orthorhombic SrNbO3(010) on top of orthorhombic Bi2O2S(110) was studied in r2SCAN+rVV10, where its shortest distance across equals 1.83 Å. fcc Pd(110) on top of cubic AlP(110) was studied in r2SCAN+rVV10, where its shortest distance across equals 2.25 Å and its interface dipole equals -0.17 eV.